Sc₃Rh₂Pt in #123
functional: PET-OMAD-S (machine-learned potential)
unit cell volume: 99.07 Å³
number of atoms in the cell: 6

Ti3AlC in Pm-3m
functional: DFT (PBEsol)
cell volume V: 71.02 Å³
number of formula units Z: 1

Hf4Ni4TlInSb2 in I-4
functional: DFT (PBEsol)
conventional cell volume: 440.7 Å³
number of formula units Z: 2

chromium(III) nitride in #139
functional: SevenNet-l3i5 (machine-learned potential)
unit cell volume (4 atoms): 35.92 Å³

CdPbF₆ in #148
functional: r2SCAN meta-GGA
unit-cell volume (hexagonal axes): 374.5 Å³
number of atoms in the cell: 24

SmNi₃Ga₂ in #189
functional: DFT (PBE)
unit-cell volume (18 atoms): 277.9 Å³
volume per atom: 15.44 Å³

dithallium oxide in #166
functional: r2SCAN+rVV10
unit cell volume (hexagonal axes, Z = 6): 407.0 Å³

Al₄As₆O₂₁ in #190
functional: r2SCAN meta-GGA
unit cell volume: 979.0 Å³
number of formula units Z: 2

LiAu2N in P4/mmm
functional: DFT (PBEsol)
volume of the conventional unit cell: 68.94 Å³
number of atoms in the cell: 4

HfTiSn in #194
functional: DFT (PBEsol)
unit cell volume (Z = 2): 117.1 Å³

ramsdellite titanium(IV) oxide in #62
functional: r2SCAN meta-GGA
cell volume V: 136.6 Å³
number of atoms in the cell: 12

alpha-tellurium(IV) oxide in #92
functional: MACE-MPA-0 (machine-learned potential)
volume of the unit cell: 193.3 Å³
number of atoms in the cell: 12